First-principles data

Compound; Space group; System; Method; Ratio of the lowest phonon gap's upper edge to its lower (1 if there is no gap) by a learned potential; Zero-point energy by a learned potential [meV per atom]; Vibrational entropy at 298 K by a learned potential [J/(mol K)]; Harmonic heat capacity at 298 K by a learned potential [J/(mol K)]; Mean frequency of Cs's vibrations by a learned potential [cm⁻¹]
CsICl; No. 139; element: Cs; PET-MAD, harmonic (on a structure that the potential relaxed and DFT didn't); 1.37; 14.9; 159.9; 73.5; 52